DFT results

- ruthenium silicide (Ru₂Si) (space group P6̄2m, No. 189): optB86b-vdW computed bandgap energy 0.0 eV
- indium gallium antimonide (InGa₄Sb₅) (space group R3m, No. 160): HSE06 computed bandgap energy 0.5 eV
- scandium gallium oxide (Sc₃Ga₅O₁₂) (space group Ia3̄d, No. 230): HSE06 computed bandgap energy 5.5 eV
- MgHfIr2 (space group Fm-3m): AM05+SOC computed bandgap energy 0.0 eV
- hafnium zirconium ruthenium nitride (Hf₃Zr₂RuN₆) (space group P3m1, No. 156): SOGGA11 computed bandgap energy 0.0 eV
- Sr-Ca-Zn compound SrCa₂Zn₂ (space group I4/mmm, No. 139), (100) surface plane, 7.4 Å thin film: PBEsol computed bandgap energy 0.0 eV
- cesium barium niobium sulfide (CsBaNbS₄) (space group P2₁/m, No. 11): HSE06 computed bandgap energy 3.2 eV
- CuAlSe2 (space group P42/m): DD-r2SCANH computed bandgap energy 4.2 eV [measured: CuAlSe2 (chalcopyrite, I-42d): band gap 2.67 eV]
- strontium magnesium platinum silicide (SrMgPt₂Si₂) (space group P3̄m1, No. 164): r2SCAN+SOC computed bandgap energy 0.0 eV
- TaRu5Al4 (space group P4/mmm): BLYP computed bandgap energy 0.0 eV
- C₉H₁₅NO₄ (space group P1̄, No. 2): HSE06 computed bandgap energy 5.1 eV
- tungsten chromium oxide (WCrO₆) (space group P4/nmm, No. 129), P = 10 GPa: revTPSS computed bandgap energy 0.0 eV